DFT results

Formula & Space group & Functional & Result \\
\hline
HfO8Si2Zr & I-4m2 & DFT (PBE) & unit cell volume 265.8 Å³; number of formula units Z 2 \\
N3Ta2Zr & P-62m & r2SCAN meta-GGA & volume of the conventional unit cell 70.64 Å³; number of atoms in the cell 6 \\